Computed values

CaCrAs₂ [R3̄m] / r²SCAN / wavelength (dip in reflectance): 720 nm / reflectance (dip in reflectance): 26 %
Cs2Sb4S7 [C2/c] / strained cells' stresses (r2SCAN+rVV10) / longitudinal modulus, as AMSET was given it: 33 GPa